Calculated properties

compound & symmetry & method & result \\
\hline
La3RuSi2 & Pnma & r2SCAN & electrons per atom (filled shells, La 5d) 2.1; band centre from the Fermi level (filled shells, La 5d) -1.88 eV; electrons per atom (filled shells, La 4f) 0.2; band centre from the Fermi level (filled shells, La 4f) -1.32 eV; electrons per atom (filled shells, Ru 4d) 7.4; band centre from the Fermi level (filled shells, Ru 4d) -2.09 eV \\
InWO$_4$ & P2$_1$/c, No. 14 & r2SCAN+U & electron mass (at 4° from c) 0.87 m_e; electron mass (along b) 1.6 m_e; electron mass (at 4° from the normal to the bc plane) 4.2 m_e \\